Simulation summary

crystal; symmetry; method; result
orthorhombic TiCoH3; Cmcm; r2SCAN; cell volume (Z = 4) 136.8 Å³
layered perovskite Sr2VO4; -; PBEsol; cell volume (14 atoms) 180.3 Å³
rhombohedral Hg3Zn2Se2Te3; R3m; PET-OMAD-S (machine-learned potential); "unit cell volume (hexagonal axes, 30 atoms) 887.8 Å³; volume per atom 29.59 Å³"
orthorhombic cobalt oxyfluoride; Pmn21; r2SCAN+U; volume of the unit cell (6 atoms) 62.82 Å³